First-principles data

| Formula | Symmetry | Case | Method | Remark | Result |
|---|---|---|---|---|---|
| YbRh2 | Fd-3m | (311) surface, outermost layer a half layer of Rh, subsurface Yb | r2SCAN | - | specific surface energy 1.85 J m-2 |
| Gd2SnS5 | Pbam | - | r2SCAN | may be too low, without LO-TO splitting | highest lattice vibrational frequency 347 cm^-1 |
| C5H9LuN2O8 | C2221 | - | r2SCAN+rVV10 | - | stiffness matrix element C44 19.7 GPa; stiffness matrix element C55 20.4 GPa; stiffness matrix element C66 11.6 GPa |
| BAlN2 | Pca21 | - | HSE06@PBE | - | theoretical band-gap energy 6.03 eV |
| AgHg2AlTe4 | I-42m | neutral mercury vacancy defect (Vac_Hg) | r2SCAN+rVV10 | - | vacancy-induced Δμ_tot 0.00 Bohr magnetons |
| K2PbCrCl6 | P-1 | - | r2SCAN+U+rVV10 | - | shortest Cr–Cl bond length 2.39 Å; shortest Pb–Cl bond length 2.83 Å; shortest K–Cl bond length 3.14 Å |
| La3YAs4 | Cmmm | - | HSE06 | - | theoretical band-gap energy 0.00 eV |
| NbW2MoCo8 | P3m1 | neutral molybdenum antisite on the tungsten site (Mo_W) (next to 12 Co, 1 Nb and 3 W), pure-element reservoirs, 36-atom supercell | vdW-DF2 | doubtful: it includes the strain energy of another functional's geometry | defect formation energy -0.01 eV |
| Sc4TiAl5 | P4/mmm | - | r2SCAN | - | shear elastic modulus 45.0 GPa; Young modulus 115 GPa; Poisson's coefficient ν 0.28; density ρ 3.25 g/cc; bulk modulus B 86.0 GPa; Ranganathan–Ostoja-Starzewski anisotropy index 8.6 |
| α-quartz SiO2 | P3221 | Zr on Si's site next to interstitial Cu | HSE06 | the host may rearrange around Zr_Si–Cu_i(-1) | net spin magnetic moment ms at defect charge -1 0 Bohr magnetons |
| BaPd2As | I41/amd | - | r2SCAN+rVV10 | - | stiffness matrix element C11 115 GPa; stiffness matrix element C12 29.2 GPa; stiffness matrix element C13 51.0 GPa; stiffness matrix element C33 179 GPa; stiffness matrix element C44 6.7 GPa; stiffness matrix element C66 10.8 GPa |
| K2Pu3O8(TeO3)2 | P-1 | - | r2SCAN | - | electron m* at 2° relative to the a axis 9.6 m₀; me* (15° from [011]) 31 m₀ |
| Ti2CoNiIr2Ga2 | P-4m2 | - | r2SCAN | - | N_3d(EF) of Ti in states/(eV·Ti atom) 0.57; N_3d(EF) of Co in states/(eV·Co atom) 0.30; N_3d(EF) of Ni in states/(eV·Ni atom) 0.82; N_5d(EF) of Ir in states/(eV·Ir atom) 0.33; N_4s(EF) of Ga in states/(eV·Ga atom) 0.029; N_4p(EF) of Ga in states/(eV·Ga atom) 0.25 |
| BaMgTe2O7 | Ama2 | conduction electrons | HSE06 + spin-orbit coupling | - | S (600 K, doping 1e+18 cm⁻³) -632 uV/K; S (600 K, doping 1e+19 cm⁻³) -434 uV/K; S (600 K, doping 1e+20 cm⁻³) -237 uV/K; S (600 K, doping 1e+21 cm⁻³) -59 uV/K |
| NaBaGaSe3 | Pnma | - | r2SCAN+rVV10 | - | average Bader charge of Na 0.86 e; average Bader charge of Ba 1.47 e; average Bader charge of Ga 1.05 e; average Bader charge of Se -1.12 e |
| WSeS/PtTe2 heterobilayer | - | - | r2SCAN+rVV10 with HSE06 band edges | - | conduction-band offset (WSeS minus PtTe2) -0.00936 eV |